Simulation summary

AlAsO3 (Pnma) / DD-r2SCANH with spin-orbit coupling / excess of the least direct gap over the band gap by DD-r2SCANH 0.10 eV
IrNaS2 (P-3m1, no. 164) / DD-r2SCANH with spin-orbit coupling / excess of the least direct gap over the band gap by DD-r2SCANH 0.11 eV
TaSr2SbO6 (P2_1/c, no. 14) / DD-r2SCANH with spin-orbit coupling / excess of the least direct gap over the band gap by DD-r2SCANH 0.07 eV
wurtzite-stannite copper cadmium germanium sulfide / DD-r2SCANH with spin-orbit coupling / excess of the least direct gap over the band gap by DD-r2SCANH 0.00 eV
CaMgTi2O6 (P42mc) / DD-r2SCANH / excess of the least direct gap over the band gap by DD-r2SCANH 0.02 eV
CsPb2Nb3O10 (Pmc21) / DD-r2SCANH with spin-orbit coupling / excess of the least direct gap over the band gap by DD-r2SCANH 0.87 eV
Tl3TaSe4 (I-43m) / DD-r2SCANH with spin-orbit coupling / excess of the least direct gap over the band gap by DD-r2SCANH 0.11 eV
Ruddlesden–Popper PbCs2I2Cl2 / DD-r2SCANH with spin-orbit coupling / excess of the least direct gap over the band gap by DD-r2SCANH 0.00 eV
K4CdP2 (R-3m) / DD-r2SCANH with spin-orbit coupling / excess of the least direct gap over the band gap by DD-r2SCANH 0.09 eV
Li2SeI6 (C2/m, no. 12) / DD-r2SCANH with spin-orbit coupling / excess of the least direct gap over the band gap by DD-r2SCANH 0.00 eV
PaInF6 (R-3m, no. 166) / DD-r2SCANH with spin-orbit coupling / excess of the least direct gap over the band gap by DD-r2SCANH 0.02 eV
PbB2O3F2 (P31m) / DD-r2SCANH with spin-orbit coupling / excess of the least direct gap over the band gap by DD-r2SCANH 0.22 eV
NH4NO2 (Imm2) / DD-r2SCANH / excess of the least direct gap over the band gap by DD-r2SCANH 0.15 eV
Ba3SiO (R-3c, no. 167) / DD-r2SCANH with spin-orbit coupling / excess of the least direct gap over the band gap by DD-r2SCANH 0.00 eV
quartz-type germania / DD-r2SCANH with spin-orbit coupling / excess of the least direct gap over the band gap by DD-r2SCANH 0.05 eV
elpasolite cesium sodium bismuth chloride / DD-r2SCANH with spin-orbit coupling / excess of the least direct gap over the band gap by DD-r2SCANH 0.35 eV